First-principles data

With DFT-PBEsol, we obtain for orthorhombic VSi2 (Fddd) a volume of the conventional unit cell of 298.6 Å³ and a number of formula units Z of 8.